DFT results

* CoPtNi (Imm2, orthorhombic): DFT (PBEsol) cell volume 72.72 Å³, number of atoms in the cell 6, volume per atom 12.12 Å³
* Ca4Zr3Ta2F30 (C2/m): PBE0 cell volume (78 atoms) 1551 Å³
* Ni(OH)Cl (R3m, rhombohedral): r2SCAN+U+rVV10 cell volume (hexagonal axes, Z = 3) 145.2 Å³
* PtZn$_3$ (I4/mmm, tetragonal): PET-OMat-S (machine-learned potential) cell volume 115.9 Å³, number of atoms in the cell 8
* PtPbAsO$_6$ (P312, trigonal): HSE06 hybrid DFT cell volume (9 atoms) 110.5 Å³, volume per atom 12.28 Å³
* LiEuLuS$_3$ (C2/m, monoclinic): r2SCAN meta-GGA cell volume 507.1 Å³, number of atoms in the cell 24
* TiWCoCu (Pmmm, orthorhombic): DFT-LDA cell volume 50.41 Å³, number of atoms in the cell 4, volume per atom 12.60 Å³
* VO$_2$(M): r2SCAN+U cell volume 118.6 Å³, number of atoms in the cell 12
* Al$_6$TaV$_3$O$_{16}$ (P$\bar{1}$, triclinic): HSE06 hybrid DFT cell volume 242.6 Å³, number of atoms in the cell 26
* Hf$_2$ZrN (Immm, orthorhombic): r2SCAN meta-GGA cell volume 141.4 Å³, number of formula units Z 2
* Ga$_3$BP$_4$ (P$\bar{4}$m2, tetragonal): HSE06 hybrid DFT cell volume (8 atoms) 143.8 Å³
* Mg$_2$HfTi$_3$O$_{10}$ (Cm, monoclinic): DFT (PBEsol) cell volume 376.3 Å³, number of formula units Z 2
* GaAl$_2$Sb$_3$ (I$\bar{4}$m2, tetragonal): DFT-LDA cell volume (Z = 2) 338.3 Å³
* CaGa2As2 (R-3m): DFT-LDA cell volume (hexagonal axes) 327.3 Å³, number of formula units Z 3
* Nb$_3$Ag$_2$ (Fmmm, orthorhombic): PET-OMat-S (machine-learned potential) cell volume 362.3 Å³, number of formula units Z 4, volume per atom 18.12 Å³
* NiAuTe (F-43m): HSE06 hybrid DFT cell volume 225.5 Å³, number of atoms in the cell 12, volume per atom 18.79 Å³
* BaSrMgWO$_6$ (F$\bar{4}$3m, cubic): r2SCAN meta-GGA cell volume 515.2 Å³, number of formula units Z 4
* InGa3SbAs3 (Pm): DFT (PBEsol) cell volume (8 atoms) 203.2 Å³, volume per atom 25.40 Å³
* Ni$_2$Si (Fm$\bar{3}$m, cubic): r2SCAN meta-GGA cell volume 145.8 Å³, number of atoms in the cell 12
* BaGeSi (P$\bar{6}$m2, hexagonal): rev-vdW-DF2 cell volume (Z = 1) 82.80 Å³
* K$_2$PdS$_2$ (Cmc2$_1$, orthorhombic): DFT (PBEsol) cell volume 486.4 Å³, number of formula units Z 4
* MnFe$_4$ (I4/mmm, tetragonal): CHGNet 0.3.0 (machine-learned potential) cell volume (10 atoms) 107.4 Å³
* HfSSe (P3m1, trigonal): rev-vdW-DF2 cell volume 70.55 Å³, number of formula units Z 1, volume per atom 23.52 Å³
* NpCuPO (P4/nmm): SevenNet-0 (machine-learned potential) cell volume 116.9 Å³, number of formula units Z 2